BiMg2MnO6 in R3 by r2SCAN+U shifted to the HSE06 gap → calculated offset of the absorption onset above the band gap 1.62 eV, absorption threshold for vertical transitions at α = 10 μm⁻¹ 2.49 eV, direct absorption coefficient at 589 nm 0.00 per μm, limiting efficiency of a 0.5-micrometre-thick solar cell based on the direct absorption spectrum 3.0 %
YbFe2Ge2 in I4/mmm by DFT-r2SCAN → cell volume per atom 16.8 Å^3/atom